r2SCAN + SOC run on NiIr2Zn in C2/m, #12 finished: spin magnetisation = 0.26 T
r2SCAN run on Al7O3(PO4)5 in P1, #1 finished: electronic permittivity = 2.26, lowest optical vibration at Γ = 31 cm⁻¹, highest vibration at Γ, with the longitudinal shift = 1278 cm⁻¹
HSEsol run on BaSbTe3 in P2_12_12_1, #19 finished: calculated band gap = 0.7 eV
r2SCAN with HSE06 band edges run on GaVO4 in C2/m, #12, Sm substitutional on Ga (Sm_Ga), at the allowed chemical potentials that minimize its formation energy (remark: further charges may be stable) finished: formation energy with Fermi level in mid gap = 3.13 eV
r2SCAN run on CsAuC2 in P4/mmm, #123 finished: energy above hull = 314 meV/atom, cohesive energy = 4.72 eV/atom, density = 4.94 g/cm³, formation energy with spin-orbit coupling = 0.116 eV/atom
HSE06 + SOC run on CaGeF6 in R-3, holes (remark: The holes are so heavy that they may hop rather than move in bands, which the calculation assumes) finished: Seebeck coefficient at 300 K (doping 1e+18 per cm³) = 917 μV/K, Seebeck coefficient at 300 K (doping 1e+19 per cm³) = 719 μV/K, Seebeck coefficient at 300 K (doping 1e+20 per cm³) = 521 μV/K, Seebeck coefficient at 300 K (doping 1e+21 per cm³) = 324 μV/K
LDA run on MgZn5O6 in P-3m1, #164 finished: electron effective mass = 0.22 electron masses
HSE06 run on Na2Pb3S4 in C2/m finished: calculated band gap = 2.0 eV
r2SCAN run on ScHfMn4 in F-43m, #216 finished: field gradient Vzz (Sc) = -0.80 ×10²¹ V/m², field gradient's asymmetry (Sc) = 0.00, quadrupole coupling size (Sc) = 4.24 MHz, highest NQR line (Sc) = 0.908 MHz, field gradient Vzz (Hf) = -5.88 ×10²¹ V/m², field gradient's asymmetry (Hf) = 0.00
r2SCAN run on Ba2MgRh4Sn3 in P-4m2, #115 finished: reflectance (450 nm) = 51 %, reflectance (550 nm) = 54 %, reflectance (633 nm) = 51 %, reflectance (650 nm) = 52 %
r2SCAN run on CoTa3S6 in P6_322, #182 finished: volume = 17 Å³ per atom
r2SCAN run on BaAg2Ga in P6_3/mmc, #194 finished: wavelength (dip in reflectance) = 420 nm, reflectance (dip in reflectance) = 23 %
HSE06 run on C11H13ClN2O2 in P21, H vacancy, site 2a at 0.18 0.02 0.57 (remark: further charges may be stable) finished: transition level above valence band (0/-1) = 1.67 eV, transition level below conduction band (0/-1) = 2.50 eV
r2SCAN run on Zr2Rh5Ga in Pbam, #55 finished: field gradient Vzz (Zr) = 1.36 ×10²¹ V/m², field gradient's asymmetry (Zr) = 0.39, quadrupole coupling size (Zr) = 5.77 MHz, highest NQR line (Zr) = 1.68 MHz, field gradient Vzz (Ga) = 3.44 ×10²¹ V/m², field gradient's asymmetry (Ga) = 0.85
r2SCAN run on YIrAl in Pnma, #62 finished: formation energy = -1.0 eV per atom
r2SCAN shifted to the HSE06 gap run on Li4PtRuO6 in C2 finished: refractive index at 589 nm (perpendicular to the ab plane) = 2.24, refractive index at 589 nm (along a) = 2.41, refractive index at 589 nm (along b) = 2.88